V3GeS8 (Immm)
functional: PBEsol+DMFT
Sommerfeld coefficient γ: 73.99 mJ/(mol K²)

fluorite-type CoSi2 (Fm-3m), double counting: fixed, bands: r2scan, kelvin: 600
functional: r2SCAN+DMFT at 600 K with a fixed double counting, paramagnetic
paramagnetic DMFT band gap: 0.0 eV
m*/m_band (DMFT): 1.10
Sommerfeld parameter γ per f.u. in dynamical mean-field theory (DMFT): 2.3 mJ/(mol K²)
largest long-lived local moment along one axis in paramagnetic DMFT: 0.00 Bohr magnetons
largest instantaneous local magnetic moment along one axis from DMFT: 1.24 Bohr magnetons
measured: CoSi2 (Fm-3m): Sommerfeld coefficient 3.69 mJ/(mol K²) (low-temperature specific heat)